DFT results

We ran PBE+U on Co$_2$PbSb$_3$O$_8$ (Ama2, #40) and found that its total magnetic moment is 0.00 μB per formula unit. We ran LDA on L12 Ni$_3$In and found that its net moment m per formula unit is 0.65 μ_B. When MnTiN$_2$ (P4/mmm, #123) is calculated with r²SCAN, the magnetic moment is 0.00 μB/formula unit. When PbThTe$_3$ (Pnma, #62) is calculated with r²SCAN+rVV10, the magnetic moment is 0.00 μB/formula unit. We ran r²SCAN on Zr4NiP (I422) and found that its magnetic moment is 0.00 μB per formula unit. We ran r²SCAN+rVV10 on La$_2$I$_5$ (P2$_1$/m, #11) and found that its net moment is 0.00 μB/formula unit. We ran r²SCAN on Hf$_2$GeN$_4$ (Imma, #74) and found that its magnetic moment is 0.00 μB/formula unit. We ran HSE06 on CsSeH (Pnna, #52) and found that its net magnetic moment is 0.00 μB/formula unit. We ran mBJ on MnMgC2O6 (R-3) (remark: other calculations of this phase find no net moment) and found that its total magnetic moment is 5.0 μB per formula unit. We ran r²SCAN+rVV10 on rock salt PbPo and found that its net moment per formula unit is 0.00 μB. We ran MS-PBEl on NbW$_2$Co$_4$ (I4mm, #107) (remark: another spin order may be lower) and found that its magnetic moment is 6.19 μB/formula unit. When BiTa3Sb2O12 (C2/c) is calculated with r²SCAN, the total spin moment is 0.00 μB/formula unit. When K$_2$RuBr$_6$ (C2/m, #12) is calculated with r²SCAN (remark: other calculations of this phase find no net moment), the total spin moment per formula unit is 2.00 μB. We ran r²SCAN on Y$_5$Se$_2$ (C2/c, #15) and found that its magnetic moment is 0.00 μB/formula unit. We ran r²SCAN+rVV10 on MgBe2H6 (C2/c) and found that its magnetic moment is 0.00 μB/formula unit. We ran r²SCAN on ScMn$_3$Si (Pnma, #62) and found that its magnetic moment is 0.00 μB/formula unit.